First-principles data

InGaAlSb3 in Imm2, holes by HSE06+SOC -> Seebeck coefficient at 600 K (doping 1e+18 per cm³) 496 μV/K, Seebeck coefficient at 600 K (doping 1e+19 per cm³) 305 μV/K, Seebeck coefficient at 600 K (doping 1e+20 per cm³) 139 μV/K
La₂CoPtC in P4/mmm by r²SCAN -> permittivity at 633 nm (ε1) -0.75, permittivity at 633 nm (ε2) 21
Cr3Si-type Mo₃Si by SCAN -> isotropic shear modulus 134 GPa, isotropic Young's modulus 344 GPa, isotropic Poisson's ratio 0.285, elastic constant C11 492 GPa, elastic constant C12 153 GPa, elastic constant C13 153 GPa; vs lab value: Young's modulus 295 GPa (A15), C11 505 GPa (single crystal, nanoindentation)
SrPtIn₃ in I4mm by r²SCAN -> nearest neighbours (Pt–In) 2.64 Å, nearest neighbours (Sr–In) 3.51 Å
LaIr₂Ge₂ in I4/mmm by r²SCAN -> energy of formation -0.86 eV/atom
CuNb₂Sb₃ in P-4m2, +0.75% uniaxial deformation along [001] by GGA-PBEsol -> density of states within about 0.2 eV of the Fermi level 0.597 states/eV per atom, energy relative to the unstrained cell 0.672 meV/atom, uniaxial stress, positive in tension 1.416 GPa
Pd₃AuBi₂Sb₆ in R-3 by r²SCAN -> bulk modulus 88 GPa
Cs₃TlMg₂Cl₉ in P-3m1 by r²SCAN+rVV10 -> theoretical band gap with spin-orbit coupling 0.00 eV
NaLiTlF₅ in C2/c by r²SCAN -> field gradient Vzz (Na) 1.70 ×10²¹ V/m², field gradient's asymmetry (Na) 0.21, quadrupole coupling size (Na) 4.28 MHz, highest NQR line (Na) 2.16 MHz, field gradient Vzz (Li) -0.049 ×10²¹ V/m², field gradient's asymmetry (Li) 0.82
La₃PSe₂ in C2/c by r²SCAN+rVV10 -> resistivity times mean free path along worst axis 22.8 ×10⁻¹⁶ Ω m²
KTlTeSe4 in Cm by r²SCAN+rVV10 -> mean electron mass 0.31 m_e
GaSbS₃ in Pnma by optB86b-vdW -> density 4.23 g/cm³, energy above competing phases 28 meV/atom
Zn₂Sn₂As₃N in C2 by HSE06+SOC -> undoped carriers of each sign (300 K) 1.1e+16 per cm³, undoped carriers of each sign (600 K) 4.9e+17 per cm³, undoped carriers of each sign (900 K) 2.5e+18 per cm³
Hf₃Si₂ in P4/mbm, +1% equibiaxial strain in (001) by HSE -> volume 18.3 Å³/atom
Mg₂ScCrO₆ in C2/m by SevenNet-0 (machine-learned potential) -> lowest optical phonon at the zone centre (negative if imaginary) -50.31 cm⁻¹
a-YAlSiOx (Y:Al:Si = 40:35:25) by a learned potential -> density 3.767 g/cm³, number density 76.307 atoms/nm³, mean coordination of the cations 5.142